Simulation summary

With r²SCAN, we obtain for a (110) slab of FeB-type MnB a surface energy σ of 2.8 J/m^2.

With DD-r2SCANH, we obtain for a substitutional vanadium impurity at the yttrium site in Y$_{2}$CaO$_{4}$ [#63] (1 in 8) a computed largest E$_{g}$ near the Fermi energy of 4.700 eV, a computed energy gap between occupied and unoccupied states of 4.700 eV, a total spin magnetic moment of the cell of 2 μB and a largest local spin magnetic moment μ$_{spin}$ of 1.655 μB.

Calculations on Zr$_{6}$GeSb$_{2}$ [#189] with r²SCAN (remark: metallic, and in good metals electrons carry most of the heat) yield a Pugh's ductility index (B/G) of 1.93, a longitudinal acoustic velocity of 5.32 km/s, a shear-wave speed c$_{s}$ of 2.95 km/s, a Debye velocity of 3.28 km/s, a Debye temperature (Θ$_{D}$) of 349 K and a κ$_{L}$,min of 0.80 W/m·K.

Calculations on a substitutional zinc impurity at the tellurium site in hexagonal GaTe (1 in 16) with r2SCAN+rVV10 (remark: doubtful: it includes the strain energy of another functional's geometry) yield an energy of substitution of 2.6 eV.

With r2SCAN+rVV10, we obtain for a film of AlTaO$_{4}$(010) on SnO$_{2}$(110) a work per unit area to separate the interface into two free surfaces of 1.01 J/m^2, a minimum atom–atom distance between film and substrate of 1.95 Å and a dipole-induced potential shift at the interface of 0.816 eV.

Calculations on PtTaGe [#11] (on the lattice of VPtGe) with r²SCAN yield a lowest zone-center optical phonon frequency (negative if imaginary) of 89.93 cm-1.

With r²SCAN, we obtain for Mg8RhGa2 [C2/m] a compression modulus of 53 GPa.

Calculations on RhRbTeO$_{6}$ [#149] with r²SCAN yield a Curie-Weiss temperature θ$_{CW}$ of -16 K.

With r²SCAN, we obtain for the (010) surface of AgZnGaSe3 [Cm] a surface ionisation energy of 5.8 eV.

With r²SCAN, we obtain for Fe$_{3}$V$_{2}$Ti [#123] a V$_{zz}$(Ti) of -0.12 ×10²¹ V/m², an EFG asymmetry (Ti) of 0.00, a magnitude of the Ti quadrupole coupling constant of 0.736 MHz, a highest Ti NQR frequency of 0.158 MHz, a V$_{zz}$(V) of -0.10 ×10²¹ V/m² and an EFG asymmetry (V) of 0.00.

With r2SCAN+rVV10, we obtain for a film of GaAs(110) on InP(110) a reversible work per unit area to separate the interface into two free surfaces of 1.69 J/m^2, a d$_{min}$ across the interface of 2.37 Å and a dipole-induced energy shift at the interface of 0.07 eV.

Calculations on melilite CoSr$_{2}$Si$_{2}$O$_{7}$ with r2SCANh yield an enthalpy of formation of -3.0 eV/atom.